Calculated properties

At the HSE06 level, triclinic C₁₀H₆Cl₄CuF₂N₂ [No. 2] shows a computed band gap of 3.40 eV.
According to HSE06, orthorhombic CaNpO₈Zr₂ [No. 65] has a computed band gap of 3.59 eV.
At the r2SCAN level, cubic Ba₂O₆PbTi [No. 225] shows a computed band gap of 1.95 eV.
At the r2SCAN level, orthorhombic RuScZr [No. 46] shows a computed band gap of 0.00 eV.
At the HSE06 level, orthorhombic BiSbSe₃ [No. 62] shows a computed band gap of 1.39 eV.
According to DSH, trigonal IrLiS₂ [No. 156] has a computed band gap of 2.66 eV.
When ZrAl2 (P63/mmc) is measured, the band gap is 0 eV (a metal, no gap). At the HSEsol+SOC level, hexagonal Laves phase zirconium dialuminide shows a computed band gap of 0.00 eV.
At the GW (G0W0 from r²SCAN) level, Sr2InNbO6 [P21/c] shows a computed band gap of 5.75 eV.
When HgO (Pnma) is measured, the band gap is 1.9 eV (montroydite). According to B3PW91, montroydite (mercury monoxide) [No. 62] has a computed band gap of 2.75 eV.
According to LAK, CdTi2Mo [P4/mmm] has a computed band gap of 0.00 eV.
At the HSEsol level, Mg2Cd2Hg2TeS5 [C2] shows a computed band gap of 1.55 eV.
At the G0W0 with spin-orbit coupling level, orthorhombic ClSSr [No. 71] shows a computed band gap of 4.41 eV.
At the LDA level, rhombohedral PbPd₆Sn [No. 166] (2 + 2 superlattice) shows a computed band gap of 0.00 eV.
According to HSE06, triclinic C₁₅H₉BrN₂O₃S [No. 2] has a computed band gap of 2.93 eV.
According to PBEsol, trigonal Cu₂PbSb₂Sr [No. 164] has a computed band gap of 0.00 eV.
According to r2SCAN, cubic Pt₈Sc₄Zr₃ [No. 221] has a computed band gap of 0.00 eV.
At the HSE06 level, monoclinic bichromate of potash (K₂Cr₂O₇) [No. 15] shows a computed band gap of 4.23 eV.
At the WC level, trigonal ordered Cd₀.₂₅Zn₀.₇₅S₀.₇₅Se₀.₂₅ [No. 156] shows a computed band gap of 0.68 eV.
At the r2SCAN level, trigonal Ga₂Pd₂ScY [No. 164] shows a computed band gap of 0.00 eV.
According to DD-r²SCANH, monoclinic C₅H₈F₄N₂O [No. 15] has a computed band gap of 9.39 eV.
At the r²SCAN+U level, Tl-2212 (TBCCO-2212) shows a computed band gap of 0.19 eV.
According to r2SCAN, monoclinic ordered RbO₂I₀.₅Cl₀.₅ [No. 12] has a computed band gap of 1.79 eV.
According to r²SCAN+rVV10, orthorhombic CoS₄Ta [No. 31] has a computed band gap of 0.20 eV.
According to HSE06, Al2H6B3C3P5O20 [P21] has a computed band gap of 6.75 eV.